First-principles data

Pd2ZrS4 in I41/a, no. 88 by r²SCAN => volume 18.1 Å³ per atom